Simulation summary

CsCl-type RhMn
functional: PBEsol+DMFT
largest lasting moment of a d shell in the paramagnet: 3.728 μB
largest instantaneous moment of a d shell: 3.868 μB

orthorhombic BiInO3 (010) with a tetragonal CuAlTe2 (110) overlayer
functional: r²SCAN+rVV10 with HSE06 band edges
valence offset (film less substrate): 2.00 eV

CdMgPbO4 (Imma, orthorhombic)
functional: r²SCAN
theoretical least direct gap with spin-orbit coupling: 1.24 eV

RhZr5Sb3 (P6_3/mcm, hexagonal)
functional: r²SCAN
reflectance (450 nm): 45 %
reflectance (550 nm): 51 %
reflectance (633 nm): 53 %
reflectance (650 nm): 52 %